compound, space group, theory, remark, result
NASICON-type AgZr₂(PO₄)₃, -, r²SCAN+rVV10, -, magnetic moment per formula unit 0.00 μB
HgAu₂GeSe₃S, #8, HSE06+D3, -, magnetic moment per formula unit 0.00 μB
KAgF₃, #62, DFT (r2SCAN), -, magnetic moment 0.00 μB/formula unit
NaCaAsO₄, #62, DFT (r2SCAN), -, total spin moment 0.00 μB/formula unit
Mn₂PCl, #166, PBE+U, -, magnetic moment 0.00 μB/formula unit
Na2LiFeH6, P-3m1, DFT (LDA), another spin order may be lower, net moment 1.0 μB/formula unit
Sc₂MoAs₂S₂, #160, DFT (r2SCAN), -, magnetic moment per formula unit 0.00 μB
TaMn₂Co₃, #65, DFT (PBEsol), -, net moment 9.73 μB/formula unit
SmTh₃Sn₁₂, #123, DFT (r2SCAN), 4f moments left out, net magnetic moment 0.00 μB/formula unit
TaWCrN₃, #156, LDA (VWN), doubtful: the result may owe much to the strain of another method's geometry; another spin order may be lower, net moment per formula unit 1.57 μB
TiNbPdZn, #99, DFT (r2SCAN), -, total magnetic moment 0.53 μB per formula unit
La₂NiO₂, #139, DFT (LDA), doubtful: the cell's symmetry or starting geometry may have kept it from a lower structure, net moment 0.00 μB/formula unit